Calculated properties

At the r2SCAN+rVV10 level, Ta3Ir3Bi2 (Amm2) shows a unit cell volume (Z = 4) of 658.9 Å³.
According to DFT-r2SCAN, CsCl-type AuZn has a unit cell volume (Z = 1) of 31.48 Å³.
According to HSEsol, CaSnN2 (R-3m) has a unit cell volume (hexagonal axes, 12 atoms) of 151.9 Å³.
At the DFT (LDA) level, cubic AlCrFe<sub>2</sub> (F-43m, #216) (remark: doubtful) shows a unit cell volume (Z = 4) of 177.4 Å³.
According to r2SCAN+rVV10, W5Mo3 (Im-3m) has a unit cell volume (16 atoms) of 250.3 Å³.
According to SCAN, tetragonal Ba<sub>3</sub>GaITe<sub>4</sub> (I4/mcm, #140) has a unit cell volume (Z = 4) of 1348 Å³.
At the DFT-r2SCAN level, orthorhombic AlO<sub>6</sub>Pd<sub>2</sub> (Pbcn, #60) shows a unit cell volume of 355.3 Å³ and a number of atoms in the cell of 36.
According to PBE+D3, orthorhombic AlGa<sub>3</sub>P<sub>4</sub> (Amm2, #38) (remark: doubtful: the cell isn't fully relaxed) has a unit cell volume of 330.0 Å³ and a number of formula units Z of 2.